{"compound": "Ag₂ZnCoS₃", "space_group": "#194", "method": "r2SCAN+rVV10", "net spin moment [Bohr magnetons per atom]": 0.00}
{"compound": "Ti₃Ta₁₈Nb₃Hg₅Cd", "space_group": "#35", "method": "r2SCAN", "net spin moment [Bohr magnetons per atom]": 0.00}
{"compound": "Sr₃ScCrO₆", "space_group": "#167", "method": "r2SCAN+U", "net spin moment [Bohr magnetons per atom]": 0.00}
{"compound": "NiTa₂Cl₁₂", "space_group": "#2", "system": "-3.6% [100] uniaxial strain", "method": "r2SCAN+rVV10", "net spin moment [Bohr magnetons per atom]": 0.13}
{"compound": "Er₂Fe₁₄Co₃", "space_group": "#194", "method": "r2SCAN", "remark": "4f moments left out", "net spin moment [Bohr magnetons per atom]": 2.17}
{"compound": "Tl3GdP2S8", "space_group": "P21", "method": "r2SCAN+rVV10", "net spin moment [Bohr magnetons per atom]": 0.50}
{"compound": "Ca5In3", "space_group": "I4/mcm", "method": "r2SCAN", "net spin moment [Bohr magnetons per atom]": 0.01}
{"compound": "CsLaFe₄P₄", "space_group": "#123", "method": "r2SCAN", "net spin moment [Bohr magnetons per atom]": 0.00}
{"compound": "Fe₃N₂", "space_group": "#139", "system": "FM spin arrangement", "method": "rSCAN", "net spin moment [Bohr magnetons per atom]": 1.78}
{"compound": "CuCd₂AlTe₄", "space_group": "#121", "method": "r2SCAN+rVV10", "net spin moment [Bohr magnetons per atom]": 0.00}
{"compound": "MgFe₃Cr₈O₁₆", "space_group": "#115", "method": "r2SCAN+U", "remark": "the magnetic order is undecided", "net spin moment [Bohr magnetons per atom]": 0.00}
{"compound": "SrCo₃Ge₂", "space_group": "#194", "method": "r2SCAN", "net spin moment [Bohr magnetons per atom]": 0.00}
{"compound": "Ba2SrMgO", "space_group": "P4/mmm", "method": "r2SCAN+rVV10", "net spin moment [Bohr magnetons per atom]": 0.00}
{"compound": "Y₂TiInN", "space_group": "#123", "method": "rev-vdW-DF2", "net spin moment [Bohr magnetons per atom]": 0.22}
{"compound": "V₄CrNi", "space_group": "#123", "method": "r2SCAN", "net spin moment [Bohr magnetons per atom]": 0.00}
{"compound": "anti-Ruddlesden–Popper Ca₄As₂O", "method": "r2SCAN", "net spin moment [Bohr magnetons per atom]": 0.00}